Aurivillius-phase W2Bi2O9 (Pbcn, #60), C_O, 8d site (0.25, 0.01, 0.41) by hybrid DFT (HSE06) (remark: further charges may be stable) -> ε(2−/4+) − Ev 2.62 eV, Ec − ε(2−/4+) 0.95 eV
triclinic magnesium pyroborate, Ge_B, Wyck. 2i, x/a = 0.16, y/b = 0.12, z/c = 0.83 by r2SCAN with HSE06 band edges (remark: further charges may be stable) -> ε(0/+) − Ev 3.72 eV, Ec − ε(0/+) 3.46 eV, ε(−/0) − Ev 3.80 eV, Ec − ε(−/0) 3.38 eV
potassium beryllium phosphate (Pna21, #33), C_O, at (0.01, 0.59, 0.01), Wyckoff 4a by r2SCAN with HSE06 band edges -> ε(+/2+) − Ev 1.61 eV, Ec − ε(+/2+) 5.59 eV, ε(0/+) − Ev 3.99 eV, Ec − ε(0/+) 3.22 eV, ε(−/0) − Ev 4.27 eV, Ec − ε(−/0) 2.93 eV
Ti3O3N2 (Cm, #8), V_N, at (0.82, 0, 0.06), Wyckoff 2a by DD-RSH-CAM -> ε(2+/3+) − Ev 2.98 eV, Ec − ε(2+/3+) 0.50 eV
Sc4Ba3O9 (R-3m, #166), H_i by DD-RSH-CAM -> ε(−/+) − Ev 3.93 eV, Ec − ε(−/+) 2.17 eV
CuAu-type In0.5Ga0.5As, H_i by hybrid DFT (HSE06) -> ε(0/+) − Ev 0.70 eV, Ec − ε(0/+) 0.00 eV
Zn2HgTe3 (Cc, #9), N_Te, at (0.13, 0.26, 0.87), Wyckoff 4a by hybrid DFT (HSE06) -> ε(−/0) − Ev 0.03 eV, Ec − ε(−/0) 1.41 eV
CuDy3GeSe7 (P63, #173), Zr_Dy by r2SCAN with HSE06 band edges (remark: further charges may be stable; 4f levels left out) -> ε(0/+) − Ev 1.62 eV, Ec − ε(0/+) 0.42 eV